Calculated properties

AgAsS2 (space group R-3) was studied in r²SCAN, where its hole Frohlich coupling equals 1.54, its hole polaron binding equals 34 meV and its mean longitudinal polar phonon equals 22 meV.
monoclinic LaZrF7 (space group #4) was studied in r²SCAN, where its hole Frohlich coupling equals 24.9 and its mean longitudinal polar phonon equals 51 meV.
Within r²SCAN, vaterite-type YBO3 (space group C2/c) is found to have a hole Frohlich coupling of 6.81 and a mean longitudinal polar phonon of 76 meV.